Simulation summary

Calculations on orthorhombic Ba7Ga3O2 (Cmmm, no. 65) with DFT-HSE06 yield a volume of the unit cell of 762.6 Å³, a number of atoms in the cell of 24 and a volume per atom of 31.77 Å³.
Calculations on tetragonal nickel trialuminide (I4/mmm, no. 139) with EAM (force field) yield a volume of the unit cell (8 atoms) of 123.2 Å³.
With DFT-PBEsol, we obtain for Co3Pt3Ni2 (Pmm2) a volume of the unit cell of 98.40 Å³ and a number of formula units Z of 1.
With DFT-r2SCAN, we obtain for monoclinic KBS3 (P2_1/c, no. 14) a volume of the unit cell of 451.2 Å³, a number of formula units Z of 4 and a volume per atom of 22.56 Å³.
With DFT (LDA), we obtain for triclinic CoNi2Sb8 (P-1, no. 2) a volume of the unit cell (11 atoms) of 236.6 Å³ and a volume per atom of 21.51 Å³.
With PET-MAD-S 1.6+D3(BJ) (machine-learned potential), we obtain for monoclinic FrK2AgAu2P2 (C2/m, no. 12) a volume of the unit cell of 442.0 Å³ and a number of formula units Z of 2.
With r2SCAN-L, we obtain for tetragonal InYSn2 (P4/mmm, no. 123) a volume of the unit cell (Z = 1) of 102.6 Å³.
With DFT-r2SCAN, we obtain for triclinic Eu3NpO7 (P-1, no. 2) a volume of the unit cell (22 atoms) of 330.4 Å³.
With DFT-PBEsol, we obtain for Nb2CuC MAX phase a volume of the unit cell of 109.4 Å³ and a number of formula units Z of 2.
Calculations on TaNbCSe2 (Cm) with r2SCAN+D3(BJ)-ATM yield a volume of the unit cell (Z = 6) of 526.3 Å³.
Calculations on cubic Ra2RhNbO6 (Fm-3m, no. 225) with DFT-r2SCAN yield a volume of the unit cell of 551.6 Å³ and a number of formula units Z of 4.
Calculations on trigonal Y3Zn2Ga (P-3m1, no. 164) with DFT (LDA) yield a volume of the unit cell of 126.7 Å³ and a number of formula units Z of 1.
Calculations on triclinic Hf2Zr2C3 (P-1, no. 2) with DFT-r2SCAN yield a volume of the unit cell (Z = 1) of 102.2 Å³.
With PET-OMAD-S (machine-learned potential), we obtain for trigonal AlBN2 (P3m1, no. 156) a volume of the unit cell of 32.87 Å³ and a number of atoms in the cell of 4.
With PET-OMat-S+D3(BJ) (machine-learned potential), we obtain for rhombohedral ordered InSe0.5S0.5 (R3m, no. 160) a volume of the unit cell (hexagonal axes) of 333.2 Å³ and a number of atoms in the cell of 12.
With DFT-HSE06, we obtain for hexagonal RuZn2Ga (P6_3/mmc, no. 194) a volume of the unit cell (8 atoms) of 122.8 Å³.